Sc3O2S2 [#166] / PBEsol with the coupling to phonons / Sommerfeld coefficient 16.29 mJ/(mol K²)
MgNi6ZnN2 [#225] / PBEsol with the coupling to phonons / Sommerfeld coefficient 29.37 mJ/(mol K²)
spinel CuRh2S4 [Fd-3m] / PBEsol with the coupling to phonons / Sommerfeld coefficient 18.63 mJ/(mol K²)
Y3NiZn3Ge2 [#189] / PBEsol with the coupling to phonons / Sommerfeld coefficient 12.05 mJ/(mol K²)